cubic intermetallic TiWMoNi (#216); DFT (PBEsol); atomic volume: 14.3 Å^3/atom
C in 600 nm of Ga19In17N36, doped to 1e17 cm⁻³; VASP (PBE+U); trap energy E_T − E_V: 0.7989 eV; power conversion efficiency (PCE): 10.8 %
orthorhombic lanthanum iridium germanide LaIrGe (#62), non-spin-polarized; r2SCAN meta-GGA; shear modulus μ: 56.8 GPa; elastic modulus: 146 GPa
orthorhombic Nd14Ti15O39S12 (#25); r2SCAN meta-GGA; E_f: -3.21 eV atom⁻¹